{"formula": "Pb2Cl3F", "sg": "C2, No. 5", "xc": "DFT-HSE06", "total spin moment per formula unit [μB]": 0.00}
{"formula": "Fe3Al", "sg": "Fm-3m", "xc": "vdW-DF2", "total spin moment per formula unit [μB]": 6.0}
{"formula": "Ba2AgO3", "sg": "Immm", "xc": "DFT-r2SCAN", "total spin moment per formula unit [μB]": 0.00}
{"formula": "Mg4Cd8Zn4Te15S", "sg": "P1, No. 1", "xc": "HSEsol", "total spin moment per formula unit [μB]": 0.00}